* Hf5Ta2C6O2 [P-3m1]: r2SCAN magnetic moment 0.00 μB/formula unit
* H4MnO2Cl2 [C2/m]: r2SCAN (remark: not the ground state) net moment per formula unit 5.00 μB
* CsSnCl3 [P213]: PBE magnetic moment 0.00 μB per formula unit
* C15 YNi2: r2SCAN magnetic moment 0.00 μB per formula unit
* Co3Pt4Cu5 [P3m1]: rVV10 (remark: another spin order may be lower) total magnetic moment 5.61 μB/formula unit
* CoFe [R-3m]: PW91 total magnetic moment 4.12 μB/formula unit
* YPd7Cu5 [Imm2]: r2SCAN net magnetic moment 0.00 μB/formula unit
* HMnO2 [Cmcm]: revTPSS (remark: another spin order may be lower) net moment per formula unit 4.0 μB